Simulation summary

UCs2O2Cl4 [C2/m, no. 12], Va_Cs^0, 36-atom host supercell | DFT-PBEsol | mean radial displacement of the defect's first coordination shell (positive outward): 0.085 Å | largest displacement of a host atom: 0.400 Å
Ga2Mg [I4/mmm, no. 139], Zn_Mg, 1 in every 9 substituted | DFT-PBEsol | DOS within ~0.4 eV of E_F: 0.388 states/eV per atom
Cs3Ca3SeI8 [P1], middle pair | DFT-PBEsol (remark: doubtful: the reference from which the result counts may be unsound) | pair interaction energy E_int (negative values indicate attraction): -1.361 eV
HfGe [Fm-3m] | DFT-r2SCAN | real part of the dielectric constant at a wavelength of 633 nm: 5.6 | imaginary part of the dielectric constant at a wavelength of 633 nm: 19